First-principles data

DFT-r2SCAN predicts that NiCo2Te4 (Fd-3m) has a calculated band gap including spin-orbit coupling of 0.00 eV.

DFT-r2SCAN predicts that monoclinic Ca2Mg3Au2Ga (Cm) has an E_f of -0.56 eV/atom.

DFT-PBEsol gives tetragonal Fe4Pd4Pt5 (I4/m) (at the lattice parameters of Fe4Pd4Ni5) a magnetization M of 1.06 Bohr magnetons per atom.

r2SCAN+rVV10 shifted to the HSE06 gap gives triclinic C11H10ClCuN3O2 (P-1) a n(0) of 1.81, a high-frequency dielectric constant of 3.26, an optical constant n at 589 nm of 1.85, a zero-frequency electronic birefringence Δn(0) of 0.444, an optical anisotropy Δn (589 nm) of 0.496 and an Abbe number (νd) of 23.

DFT-r2SCAN gives orthorhombic TiSi2O6 (Pbca) an E_f of -3.07 eV/atom.

r2SCAN+U predicts that monoclinic LiCeI3 (P2_1/m) has an E_hull of 15 meV per atom and a theoretical density of 4.54 g/cm³.

r2SCAN+rVV10 with HSE06 band edges gives tellurium on the sulfur site in monoclinic Cu2CdGeTe3S (Cm) (at the chemical potential limit most favorable to the defect) a formation energy for EF in the middle of the band gap of 0.01 eV.

DFT-r2SCAN gives tetragonal NbMnAl2 (P4/mmm) an average volume per atom of 15.6 Å3/atom.

DFT-r2SCAN gives cubic caesium hexafluorogermanate (Fm-3m) a single-axis rms displacement u_rms (Cs, 0 K) of 0.049 Å, a single-axis rms displacement u_rms (Ge, 0 K) of 0.045 Å and a single-axis rms displacement u_rms (F, 0 K) of 0.073 Å.

Boltzmann equation in PET-OMat, on a structure that the potential relaxed and DFT didn't gives BaCr2Si2O7 (Pnma) (temperature: 600) a mean LTC at 600 K (phonon Boltzmann equation, machine-learned force field) of 1.38 W/mK, a κL along the highest-κL direction (BTE, MLIP, 600 K) of 1.77 W/mK, a lattice contribution to the thermal conductivity at 600 K, minimized over direction (Boltzmann equation, ML interatomic potential) of 0.96 W/mK, a lattice thermal conductivity anisotropy ratio κ_max/κ_min at 600 K (BTE, machine-learned potential) of 1.83, a directionally averaged lattice thermal conductivity κL of the isotopically pure crystal at 600 K from the phonon BTE with an ML potential of 1.39 W/mK and a MLIP-BTE average phonon linewidth normalized by frequency at 600 K of 4.40 %.

DFT-r2SCAN gives tetragonal HfPd5Si (P4/mmm) a nearest-neighbour Pd–Si distance of 2.46 Å and a nearest-neighbour Hf–Pd distance of 2.81 Å.

DFT-r2SCAN gives a corundum-type Mg4Ta2O9(10-11) slab (terminated by O (out of 3 O) over Mg (out of Mg2Ta), O (out of 3 O), 2 O (out of 3 O), MgTa (out of Mg2Ta), 2 O (out of 3 O) and Mg2Ta) a change in distance of the outermost O atoms from the slab midplane on relaxation of -0.10 Å.

DFT-r2SCAN gives tetragonal Sc3GeN (P4/mbm) a saturation magnetization of 0.12 T and an electron spin polarisation at εF of -11 %.

DFT-r2SCAN predicts that cubic Ca2ZnIn (Fm-3m) has a zinc 3d occupation number per atom of 10, a band center ε_3d − EF of occupied Zn states of -7.15 eV, an indium 5s occupation number per atom of 1.6, a band center ε_5s − EF of occupied In states of -5.27 eV, an indium 5p occupation number per atom of 3.6 and a band center ε_5p − EF of occupied In states of -1.22 eV.

r2SCAN-L predicts that tetragonal Mo2Ru3 (I4/mmm) (at the lattice parameters of V2Ru3) has a DOS within ~0.2 eV of EF of 1.179 states/eV per atom.

r2SCAN+U+rVV10 gives monoclinic Cs2VBr4F2 (C2/m) a Neel temperature of 0.87 K, a mean-field ordering temperature of 2.3 K, a Weiss temperature of -1.0 K, a magnon energy bandwidth of 1.6 meV and a maximum magnon propagation speed of 0.97 km s⁻¹.

DFT-HSE06 gives a magnesium interstitial in a-YO (atomic ratio Y:O = 40:60) (average over sites) (remark: this method failed its lab check; a learned potential made the glass) a (2+/+) charge transition level above the VBM of 4.47 eV, a (2+/+) charge transition level below the CBM of 0.73 eV, a (+/0) charge transition level above the VBM of 4.44 eV, a (+/0) charge transition level below the CBM of 0.75 eV, a (2+/0) charge transition level above the VBM of 4.46 eV and a (2+/0) charge transition level below the CBM of 0.74 eV.

r2SCAN with HSE06 band edges gives an yttrium interstitial in orthorhombic yttrium orthocobaltite (in equilibrium with the competing phases the host would decompose into) (remark: further charges may be stable) a charge-state +3 formation energy (EF at the VB maximum) of 3.67 eV.

DFT-r2SCAN predicts that monoclinic TlBaSrYCu2O7 (Pm) has an E_hull of 0.0 meV per atom, a cohesion energy of 4.99 eV/atom, a theoretical density of 6.98 g/cm³ and a formation energy E_f calculated with spin–orbit coupling (SOC) of -2.086 eV/atom.

DFT-r2SCAN predicts that hexagonal YNiP (P-6m2) has an avg. Bader charge (Y) of 1.78 e, an avg. Bader charge (Ni) of -0.53 e and an avg. Bader charge (P) of -1.25 e.

r2SCAN+rVV10 gives amorphous silicon tin indium zinc oxide (Sn/(Si+Sn+In+Zn) = 0.29, In/(Si+Sn+In+Zn) = 0.26, Zn/(Si+Sn+In+Zn) = 0.16) (remark: a learned potential made the glass; this method failed its lab check; its conductivities tend to be low) a κAF(100 K) of 0.396 W/mK, a κAF(150 K) of 0.512 W/mK, a κAF(200 K) of 0.588 W/mK, a κAF(250 K) of 0.641 W/mK, a κAF(400 K) of 0.724 W/mK and a κAF(500 K) of 0.751 W/mK.

r2SCAN+rVV10 with HSE06 band edges gives orthorhombic Cd4SeS3 (Pmn2_1) a Fermi-level limit for hole doping measured upward from the top of the valence band of -0.03 eV and an n-type Fermi-level limit below the conduction band edge of -0.83 eV.

DFT (LDA) predicts that tetragonal AgInCl4 (I-4) (at a pressure of 6 GPa) (remark: doubtful: it relaxed to a cell whose proportions differ from the given one's by over 8%) has a lowest q = 0 optical phonon frequency ν_opt (minus sign if imaginary) of 37.21 cm-1.

DFT-r2SCAN gives rhombohedral ThPuS2 (R-3m) a size of the spin moment per plutonium atom with spin-orbit interaction included of 4.69 Bohr magnetons.